Computed values

Formula & Symmetry & Theory & Remark & Result \\
\hline
TiRuGe & Ima2 & r2SCAN with spin–orbit coupling & The undoped crystal's own electrons and holes change the coefficient by 10 μV/K or more up to 10²¹ per cm³ at 300 K, up to 10²¹ at 600 K and up to 10²¹ at 900 K, and the second set's often at heavier doping and lower temperature too. Those values, of which some even have their sign reversed, hang on the overlap, and on giving electrons and holes the same relaxation time. HSE06 gives these bands no gap & undoped conductivity over relaxation time (c, 300 K) 32 ×10¹⁸ per Ω m s; undoped conductivity over relaxation time (c, 600 K) 31 ×10¹⁸ per Ω m s; undoped conductivity over relaxation time (c, 900 K) 30 ×10¹⁸ per Ω m s \\
CaCuN & No. 131 & r2SCAN with spin–orbit coupling & The undoped crystal's own electrons and holes change the coefficient by 10 μV/K or more up to 10¹⁹ per cm³ at 600 K and up to 10²⁰ at 900 K, and the second set's often at heavier doping and lower temperature too. Those values, of which some even have their sign reversed, hang on the gap, and on giving electrons and holes the same relaxation time. r2SCAN usually makes a gap too narrow. HSE06 gives these bands a gap of 1.36 eV & undoped conductivity over relaxation time (300 K) 0.00059 ×10¹⁸ per Ω m s; undoped conductivity over relaxation time (600 K) 0.21 ×10¹⁸ per Ω m s; undoped conductivity over relaxation time (900 K) 1.9 ×10¹⁸ per Ω m s \\
Cu$_2$ZrS$_3$ & No. 12 & r2SCAN with spin–orbit coupling & The undoped crystal's own electrons and holes change the coefficient by 10 μV/K or more up to 10¹⁸ per cm³ at 600 K and up to 10¹⁹ at 900 K, and the second set's often at heavier doping and lower temperature too. Those values, of which some even have their sign reversed, hang on the gap, and on giving electrons and holes the same relaxation time. r2SCAN usually makes a gap too narrow & undoped conductivity over relaxation time (best conducting, 600 K) 0.022 ×10¹⁸ per Ω m s; undoped conductivity over relaxation time (best conducting, 900 K) 0.38 ×10¹⁸ per Ω m s; undoped conductivity over relaxation time (second, 600 K) 0.0083 ×10¹⁸ per Ω m s; undoped conductivity over relaxation time (second, 900 K) 0.13 ×10¹⁸ per Ω m s; undoped conductivity over relaxation time (third, 600 K) 0.0028 ×10¹⁸ per Ω m s; undoped conductivity over relaxation time (third, 900 K) 0.045 ×10¹⁸ per Ω m s \\
CaB2C2 & I4/mcm & r2SCAN with spin–orbit coupling & The undoped crystal's own electrons and holes change the coefficient by 10 μV/K or more up to 10¹⁸ per cm³ at 600 K and up to 10¹⁹ at 900 K, and the second set's often at heavier doping and lower temperature too. Those values hang on the gap, and on giving electrons and holes the same relaxation time. r2SCAN usually makes a gap too narrow. HSE06 gives these bands a gap of 0.98 eV & undoped conductivity over relaxation time (600 K) 0.018 ×10¹⁸ per Ω m s; undoped conductivity over relaxation time (900 K) 0.31 ×10¹⁸ per Ω m s \\
CuIn$_3$P$_2$Te$_2$ & No. 115 & HSE06 with spin–orbit coupling & - & undoped conductivity over relaxation time (a, 600 K) 0.0036 ×10¹⁸ per Ω m s; undoped conductivity over relaxation time (a, 900 K) 0.063 ×10¹⁸ per Ω m s; undoped conductivity over relaxation time (c, 600 K) 0.0032 ×10¹⁸ per Ω m s; undoped conductivity over relaxation time (c, 900 K) 0.054 ×10¹⁸ per Ω m s \\
RuAsP & No. 31 & HSE06 with spin–orbit coupling & - & undoped conductivity over relaxation time (600 K) 0.00087 ×10¹⁸ per Ω m s; undoped conductivity over relaxation time (900 K) 0.039 ×10¹⁸ per Ω m s \\
SrCuBi & No. 194 & r2SCAN with spin–orbit coupling & The undoped crystal's own electrons and holes change the coefficient by 10 μV/K or more up to 10¹⁹ per cm³ at 300 K, up to 10²⁰ at 600 K and up to 10²⁰ at 900 K, and the second set's often at heavier doping and lower temperature too. Those values, of which some even have their sign reversed, hang on the overlap, and on giving electrons and holes the same relaxation time. r2SCAN can close a real gap & undoped conductivity over relaxation time (a, 300 K) 9.4 ×10¹⁸ per Ω m s; undoped conductivity over relaxation time (a, 600 K) 14 ×10¹⁸ per Ω m s; undoped conductivity over relaxation time (a, 900 K) 20 ×10¹⁸ per Ω m s; undoped conductivity over relaxation time (c, 300 K) 1.8 ×10¹⁸ per Ω m s; undoped conductivity over relaxation time (c, 600 K) 2.9 ×10¹⁸ per Ω m s; undoped conductivity over relaxation time (c, 900 K) 4.5 ×10¹⁸ per Ω m s \\
AgHgSbSe$_2$ & No. 11 & HSE06 with spin–orbit coupling & - & undoped conductivity over relaxation time (third, 300 K) 0.0011 ×10¹⁸ per Ω m s; undoped conductivity over relaxation time (third, 600 K) 0.094 ×10¹⁸ per Ω m s; undoped conductivity over relaxation time (third, 900 K) 0.52 ×10¹⁸ per Ω m s \\
HfCoP & No. 62 & r2SCAN with spin–orbit coupling & The undoped crystal's own electrons and holes change the coefficient by 10 μV/K or more up to 10²¹ per cm³ at 300 K, up to 10²¹ at 600 K and up to 10²¹ at 900 K, and the second set's often at heavier doping and lower temperature too. Those values, of which some even have their sign reversed, hang on the overlap, and on giving electrons and holes the same relaxation time. r2SCAN can close a real gap. HSE06 gives these bands no gap & undoped conductivity over relaxation time (300 K) 16 ×10¹⁸ per Ω m s; undoped conductivity over relaxation time (600 K) 23 ×10¹⁸ per Ω m s; undoped conductivity over relaxation time (900 K) 30 ×10¹⁸ per Ω m s \\
Li2SnS3 & C2/c & r2SCAN with spin–orbit coupling & - & undoped conductivity over relaxation time (best conducting, 900 K) 0.00026 ×10¹⁸ per Ω m s \\
TlPt$_2$S$_3$ & No. 164 & r2SCAN with spin–orbit coupling & The undoped crystal's own electrons and holes change the coefficient by 10 μV/K or more up to 10¹⁹ per cm³ at 900 K, and the second set's often at heavier doping and lower temperature too. Those values hang on the gap, and on giving electrons and holes the same relaxation time. r2SCAN usually makes a gap too narrow. HSE06 gives these bands a gap of 1.51 eV & undoped conductivity over relaxation time (a, 600 K) 0.00055 ×10¹⁸ per Ω m s; undoped conductivity over relaxation time (a, 900 K) 0.030 ×10¹⁸ per Ω m s; undoped conductivity over relaxation time (c, 600 K) 0.00093 ×10¹⁸ per Ω m s; undoped conductivity over relaxation time (c, 900 K) 0.049 ×10¹⁸ per Ω m s \\
Al$_2$Se$_5$ & No. 12 & r2SCAN with spin–orbit coupling & - & undoped conductivity over relaxation time (best conducting, 900 K) 0.0016 ×10¹⁸ per Ω m s; undoped conductivity over relaxation time (second, 900 K) 0.00036 ×10¹⁸ per Ω m s; undoped conductivity over relaxation time (third, 900 K) 0.00018 ×10¹⁸ per Ω m s \\
3R-MoSe$_2$ & - & HSE06 with spin–orbit coupling & - & undoped conductivity over relaxation time (900 K) 0.0022 ×10¹⁸ per Ω m s \\
LaTaON$_2$ & No. 69 & r2SCAN with spin–orbit coupling & The undoped crystal's own electrons and holes change the coefficient by 10 μV/K or more up to 10¹⁹ per cm³ at 900 K, and the second set's often at heavier doping and lower temperature too. Those values hang on the gap, and on giving electrons and holes the same relaxation time. r2SCAN usually makes a gap too narrow. HSE06 gives these bands a gap of 1.60 eV & undoped conductivity over relaxation time (a, 600 K) 0.00043 ×10¹⁸ per Ω m s; undoped conductivity over relaxation time (a, 900 K) 0.019 ×10¹⁸ per Ω m s; undoped conductivity over relaxation time (b, 600 K) 0.00096 ×10¹⁸ per Ω m s; undoped conductivity over relaxation time (b, 900 K) 0.046 ×10¹⁸ per Ω m s; undoped conductivity over relaxation time (c, 600 K) 0.0016 ×10¹⁸ per Ω m s; undoped conductivity over relaxation time (c, 900 K) 0.072 ×10¹⁸ per Ω m s \\
Ag$_2$In$_2$Te$_3$S & No. 5 & HSE06 with spin–orbit coupling & - & undoped conductivity over relaxation time (best conducting, 600 K) 0.00038 ×10¹⁸ per Ω m s; undoped conductivity over relaxation time (best conducting, 900 K) 0.015 ×10¹⁸ per Ω m s; undoped conductivity over relaxation time (second, 600 K) 0.00029 ×10¹⁸ per Ω m s; undoped conductivity over relaxation time (second, 900 K) 0.012 ×10¹⁸ per Ω m s; undoped conductivity over relaxation time (third, 600 K) 0.00027 ×10¹⁸ per Ω m s; undoped conductivity over relaxation time (third, 900 K) 0.011 ×10¹⁸ per Ω m s \\
Al$_2$GeS & No. 122 & r2SCAN with spin–orbit coupling & - & undoped conductivity over relaxation time (900 K) 0.0016 ×10¹⁸ per Ω m s \\
YbI$_2$ & No. 164 & r2SCAN with spin–orbit coupling & The undoped crystal's own electrons and holes change the coefficient by 10 μV/K or more up to 10¹⁹ per cm³ at 300 K, up to 10²¹ at 600 K and up to 10²¹ at 900 K, and the second set's often at heavier doping and lower temperature too. Those values, of which some even have their sign reversed, hang on the gap, and on giving electrons and holes the same relaxation time. r2SCAN usually makes a gap too narrow. HSE06 gives these bands a gap of 2.43 eV; The holes are so heavy that they may hop rather than move in bands, which the calculation assumes & undoped conductivity over relaxation time (300 K) 0.023 ×10¹⁸ per Ω m s; undoped conductivity over relaxation time (600 K) 2.2 ×10¹⁸ per Ω m s; undoped conductivity over relaxation time (900 K) 11 ×10¹⁸ per Ω m s \\
Cu2ScInO4 & P-3m1 & r2SCAN with spin–orbit coupling & The undoped crystal's own electrons and holes change the coefficient by 10 μV/K or more up to 10¹⁹ per cm³ at 900 K, and the second set's often at heavier doping and lower temperature too. Those values hang on the gap, and on giving electrons and holes the same relaxation time. r2SCAN usually makes a gap too narrow. HSE06 gives these bands a gap of 2.10 eV & undoped conductivity over relaxation time (a, 600 K) 0.00088 ×10¹⁸ per Ω m s; undoped conductivity over relaxation time (a, 900 K) 0.043 ×10¹⁸ per Ω m s; undoped conductivity over relaxation time (c, 600 K) 0.00031 ×10¹⁸ per Ω m s; undoped conductivity over relaxation time (c, 900 K) 0.012 ×10¹⁸ per Ω m s \\
In$_2$S & No. 157 & HSE06 with spin–orbit coupling & - & undoped conductivity over relaxation time (a, 300 K) 35 ×10¹⁸ per Ω m s; undoped conductivity over relaxation time (a, 600 K) 40 ×10¹⁸ per Ω m s; undoped conductivity over relaxation time (a, 900 K) 49 ×10¹⁸ per Ω m s; undoped conductivity over relaxation time (c, 300 K) 19 ×10¹⁸ per Ω m s; undoped conductivity over relaxation time (c, 600 K) 25 ×10¹⁸ per Ω m s; undoped conductivity over relaxation time (c, 900 K) 35 ×10¹⁸ per Ω m s \\
Sr$_5$Si$_3$ & No. 140 & HSE06 with spin–orbit coupling & - & undoped conductivity over relaxation time (a, 300 K) 17 ×10¹⁸ per Ω m s; undoped conductivity over relaxation time (a, 600 K) 23 ×10¹⁸ per Ω m s; undoped conductivity over relaxation time (a, 900 K) 29 ×10¹⁸ per Ω m s; undoped conductivity over relaxation time (c, 300 K) 7.5 ×10¹⁸ per Ω m s; undoped conductivity over relaxation time (c, 600 K) 8.0 ×10¹⁸ per Ω m s; undoped conductivity over relaxation time (c, 900 K) 9.5 ×10¹⁸ per Ω m s \\
Cd$_4$ZnTe$_5$ & No. 160 & HSE06 with spin–orbit coupling & - & undoped conductivity over relaxation time (900 K) 0.0013 ×10¹⁸ per Ω m s \\
ZnIn$_2$SnAs$_4$ & No. 121 & HSE06 with spin–orbit coupling & - & undoped conductivity over relaxation time (300 K) 5.9e-05 ×10¹⁸ per Ω m s; undoped conductivity over relaxation time (600 K) 0.022 ×10¹⁸ per Ω m s; undoped conductivity over relaxation time (900 K) 0.19 ×10¹⁸ per Ω m s \\
half-Heusler LiZnAs & F-43m & r2SCAN with spin–orbit coupling & - & undoped conductivity over relaxation time (600 K) 5.5e-05 ×10¹⁸ per Ω m s; undoped conductivity over relaxation time (900 K) 0.0042 ×10¹⁸ per Ω m s \\
NaP$_{15}$ & No. 2 & r2SCAN with spin–orbit coupling & - & undoped conductivity over relaxation time (900 K) 0.00083 ×10¹⁸ per Ω m s \\
Cd$_2$TeSe & No. 156 & r2SCAN with spin–orbit coupling & The undoped crystal's own electrons and holes change the coefficient by 10 μV/K or more up to 10¹⁸ per cm³ at 600 K and up to 10¹⁹ at 900 K, and the second set's often at heavier doping and lower temperature too. Those values, of which some even have their sign reversed, hang on the gap, and on giving electrons and holes the same relaxation time. r2SCAN usually makes a gap too narrow. HSE06 gives these bands a gap of 0.78 eV & undoped conductivity over relaxation time (300 K) 0.00018 ×10¹⁸ per Ω m s; undoped conductivity over relaxation time (600 K) 0.036 ×10¹⁸ per Ω m s; undoped conductivity over relaxation time (900 K) 0.27 ×10¹⁸ per Ω m s \\
CaMgGe & No. 189 & HSE06 with spin–orbit coupling & - & undoped conductivity over relaxation time (300 K) 0.0058 ×10¹⁸ per Ω m s; undoped conductivity over relaxation time (600 K) 0.18 ×10¹⁸ per Ω m s; undoped conductivity over relaxation time (900 K) 0.85 ×10¹⁸ per Ω m s \\
AgScTe$_2$ & No. 164 & HSE06 with spin–orbit coupling & - & undoped conductivity over relaxation time (a, 300 K) 0.00013 ×10¹⁸ per Ω m s; undoped conductivity over relaxation time (a, 600 K) 0.053 ×10¹⁸ per Ω m s; undoped conductivity over relaxation time (a, 900 K) 0.50 ×10¹⁸ per Ω m s; undoped conductivity over relaxation time (c, 300 K) 3.5e-05 ×10¹⁸ per Ω m s; undoped conductivity over relaxation time (c, 600 K) 0.015 ×10¹⁸ per Ω m s; undoped conductivity over relaxation time (c, 900 K) 0.14 ×10¹⁸ per Ω m s \\
Ag$_2$HgGeTe$_2$Se$_2$ & No. 5 & r2SCAN with spin–orbit coupling & The undoped crystal's own electrons and holes change the coefficient by 10 μV/K or more up to 10¹⁸ per cm³ at 300 K, up to 10¹⁹ at 600 K and up to 10²⁰ at 900 K, and the second set's often at heavier doping and lower temperature too. Those values, of which some even have their sign reversed, hang on the gap, and on giving electrons and holes the same relaxation time. r2SCAN usually makes a gap too narrow. HSE06 gives these bands a gap of 0.46 eV & undoped conductivity over relaxation time (best conducting, 300 K) 0.070 ×10¹⁸ per Ω m s; undoped conductivity over relaxation time (best conducting, 600 K) 0.63 ×10¹⁸ per Ω m s; undoped conductivity over relaxation time (best conducting, 900 K) 1.8 ×10¹⁸ per Ω m s; undoped conductivity over relaxation time (second, 300 K) 0.046 ×10¹⁸ per Ω m s; undoped conductivity over relaxation time (second, 600 K) 0.53 ×10¹⁸ per Ω m s; undoped conductivity over relaxation time (second, 900 K) 1.8 ×10¹⁸ per Ω m s \\
Ba$_2$ZnBiSb & No. 36 & HSE06 with spin–orbit coupling & - & undoped conductivity over relaxation time (a, 300 K) 0.0056 ×10¹⁸ per Ω m s; undoped conductivity over relaxation time (a, 600 K) 0.17 ×10¹⁸ per Ω m s; undoped conductivity over relaxation time (a, 900 K) 0.79 ×10¹⁸ per Ω m s; undoped conductivity over relaxation time (b, 600 K) 0.16 ×10¹⁸ per Ω m s; undoped conductivity over relaxation time (b, 900 K) 0.56 ×10¹⁸ per Ω m s \\
Ba2Cu3P4 & Ibam & HSE06 with spin–orbit coupling & - & undoped conductivity over relaxation time (c, 300 K) 190 ×10¹⁸ per Ω m s; undoped conductivity over relaxation time (c, 600 K) 190 ×10¹⁸ per Ω m s; undoped conductivity over relaxation time (c, 900 K) 180 ×10¹⁸ per Ω m s \\
SrWON$_2$ & No. 1 & r2SCAN with spin–orbit coupling & The undoped crystal's own electrons and holes change the coefficient by 10 μV/K or more up to 10¹⁹ per cm³ at 900 K, and the second set's often at heavier doping and lower temperature too. Those values hang on the gap, and on giving electrons and holes the same relaxation time. r2SCAN usually makes a gap too narrow. HSE06 gives these bands a gap of 1.41 eV & undoped conductivity over relaxation time (600 K) 0.0033 ×10¹⁸ per Ω m s; undoped conductivity over relaxation time (900 K) 0.085 ×10¹⁸ per Ω m s \\
Sr$_2$ZnPN & No. 11 & r2SCAN with spin–orbit coupling & - & undoped conductivity over relaxation time (best conducting, 600 K) 0.00024 ×10¹⁸ per Ω m s; undoped conductivity over relaxation time (best conducting, 900 K) 0.020 ×10¹⁸ per Ω m s; undoped conductivity over relaxation time (second, 600 K) 6e-05 ×10¹⁸ per Ω m s; undoped conductivity over relaxation time (second, 900 K) 0.0046 ×10¹⁸ per Ω m s; undoped conductivity over relaxation time (third, 600 K) 3.1e-05 ×10¹⁸ per Ω m s; undoped conductivity over relaxation time (third, 900 K) 0.0024 ×10¹⁸ per Ω m s \\